First-principles data

Co2FeGeO6 in R3 by r²SCAN+U => splitting between the top valence band and the next same-spin band 0.00 eV
K2WCl2F4 in C2/m by r²SCAN+U => splitting between the top valence band and the next same-spin band 0.01 eV
Cr2V4O13 in P21/c by r²SCAN+U => splitting between the top valence band and the next same-spin band 0.01 eV
PdGeTeO6 in P-31c by r2SCAN => splitting between the top valence band and the next same-spin band 0.00 eV
CaNi2(AsO4)2 in R-3 by r²SCAN+U => splitting between the top valence band and the next same-spin band 0.00 eV
Rb2MnCl6 in Fm-3m by r²SCAN+U+rVV10 => splitting between the top valence band and the next same-spin band 0.00 eV
Sr3Cu2Fe2O5S2 in I4/mmm by r2SCAN => splitting between the top valence band and the next same-spin band 0.00 eV
Li2NiMnTi2O8 in C2/m by r²SCAN+U => splitting between the top valence band and the next same-spin band 0.28 eV